Computed values

1. Sr$_{16}$Sc$_{15}$SbO$_{40}$ [Cm, No. 8]: DFT (r2SCAN) unit cell volume (Z = 2) 2114 Å³